Computed values

melt-quenched amorphous Si–Ca–O (29.3 at.% Si, 6 at.% Ca and 64.7 at.% O)
functional: r2SCAN+rVV10
remark: a learned potential made the glass
Cahill minimum lattice thermal conductivity at 300 K: 1.0 W/mK
Cahill minimum lattice thermal conductivity κ_min at high temperature: 1.1 W/mK
longitudinal acoustic velocity: 5.52 km s⁻¹
shear sound velocity: 3.28 km s⁻¹

melt-quenched amorphous As2Te3
functional: r2SCAN+rVV10
remark: a learned potential made the glass; its conductivities tend to be high
Cahill minimum lattice thermal conductivity at 300 K: 0.25 W/mK
Cahill minimum lattice thermal conductivity κ_min at high temperature: 0.25 W/mK
longitudinal acoustic velocity: 2.23 km s⁻¹
shear sound velocity: 1.19 km s⁻¹

melt-quenched amorphous Si–Mg–O–N (29.6 at.% Si, 11.5 at.% Mg, 35.3 at.% O and 23.6 at.% N)
functional: r2SCAN+rVV10
remark: a learned potential made the glass
Cahill minimum lattice thermal conductivity at 300 K: 1.4 W/mK
Cahill minimum lattice thermal conductivity κ_min at high temperature: 1.8 W/mK
longitudinal acoustic velocity: 7.72 km s⁻¹
shear sound velocity: 4.41 km s⁻¹

melt-quenched amorphous GeTeSe (atomic ratio Ge:Te:Se = 39:21:40)
functional: r2SCAN+rVV10
remark: a learned potential made the glass; its conductivities tend to be high
Cahill minimum lattice thermal conductivity at 300 K: 0.28 W/mK
Cahill minimum lattice thermal conductivity κ_min at high temperature: 0.29 W/mK
longitudinal acoustic velocity: 2.39 km s⁻¹
shear sound velocity: 1.30 km s⁻¹

melt-quenched amorphous SiCN:H (58 at.% Si, 8 at.% C, 29 at.% N and 5 at.% H, mass density 2.353 g cm⁻³)
functional: r2SCAN+rVV10
remark: a learned potential made the glass
Cahill minimum lattice thermal conductivity at 300 K: 1.3 W/mK
Cahill minimum lattice thermal conductivity κ_min at high temperature: 1.6 W/mK
longitudinal acoustic velocity: 8.01 km s⁻¹
shear sound velocity: 4.89 km s⁻¹

amorphous In74Hf26 oxide
functional: r2SCAN+rVV10
remark: a learned potential made the glass
Cahill minimum lattice thermal conductivity at 300 K: 0.87 W/mK
Cahill minimum lattice thermal conductivity κ_min at high temperature: 0.97 W/mK
longitudinal acoustic velocity: 4.81 km s⁻¹
shear sound velocity: 2.40 km s⁻¹